Simulation summary

With DFT (r2SCAN), we obtain for a disordered solid solution of Zr5Si1.5Pt1.5 (P63/mcm) a mean nearest-neighbour Zr–Si distance of 2.86 Å, a mean nearest-neighbour Zr–Pt distance of 2.90 Å, a mean separation between nearest-neighbor silicon atoms of 3.34 Å, a mean nearest-neighbour Si–Pt distance of 3.37 Å and a mean separation between nearest-neighbor platinum atoms of 3.10 Å. Calculations on a disordered solid solution of HgCdTe (Hg content 74.3%) (F-43m) with r2SCAN+rVV10 yield a mean nearest-neighbour Hg–Te distance of 2.83 Å and a mean nearest-neighbour Cd–Te distance of 2.82 Å. With DFT (r2SCAN), we obtain for a disordered solid solution of Ga0.25Fe0.75N (F-43m) a mean nearest-neighbour Ga–N distance of 1.94 Å and a mean nearest-neighbour Fe–N distance of 1.94 Å. With DFT (r2SCAN), we obtain for a disordered solid solution of Hf0.75Sc0.25B2 (P6/mmm) a mean nearest-neighbour Hf–B distance of 2.51 Å and a mean nearest-neighbour Sc–B distance of 2.51 Å. Calculations on a disordered solid solution of HgMgS (Hg content 36.4%) (F-43m) with r2SCAN+rVV10 yield a mean nearest-neighbour Hg–S distance of 2.55 Å and a mean nearest-neighbour Mg–S distance of 2.44 Å. With DFT (r2SCAN), we obtain for a disordered solid solution of AlGaP (Al content 24.6%) (F-43m) a mean nearest-neighbour Al–P distance of 2.37 Å and a mean nearest-neighbour Ga–P distance of 2.36 Å. Calculations on a disordered solid solution of (Bi0.6335As0.3665)2Te3 (R-3m) with r2SCAN+rVV10 yield a mean nearest-neighbour Bi–Te distance of 3.14 Å and a mean nearest-neighbour As–Te distance of 3.00 Å. Calculations on a disordered solid solution of Co2Fe0.25V0.75Al (Fm-3m) with DFT (r2SCAN) yield a mean nearest-neighbour Co–Fe distance of 2.48 Å and a mean nearest-neighbour Co–V distance of 2.47 Å.